Computed values

| Crystal | Symmetry | Case | Theory | Sommerfeld coefficient [mJ/(mol K²)] |
|---|---|---|---|---|
| Mg2Fe2Ge2N | C2/m | +1.5% biaxial strain in the (010) plane, other dimensions held | PBEsol+DMFT | 12.061 |